Computed values

When KAlTiO4 in P63 is calculated with r2SCAN, the E_f is -3.06 eV/atom. When RhZr2N2 in I4/mmm, No. 139 is calculated with r2SCAN, the E_f is -1.64 eV/atom. We ran r2SCAN+D4 on Bi2Ge2AsTe5 in R-3m and found that its E_f is -0.10 eV/atom. We ran PET-MAD-S 1.6 (machine-learned potential) on ZrTiC in R3m, No. 160 and found that its E_f is -0.70 eV/atom. When cubic Laves phase ThOs2 is calculated with r2SCAN, the E_f is -0.25 eV/atom. We ran r2SCAN on Fe8Sb in R-3 and found that its E_f is 0.02 eV/atom. When Cs2TaSbTe2 in Cmcm, No. 63 is calculated with PBE, the E_f is -0.51 eV/atom. When K6Po2Te in I4/mmm, No. 139 (non-spin-polarized) is calculated with r2SCAN+rVV10, the E_f is -1.11 eV/atom.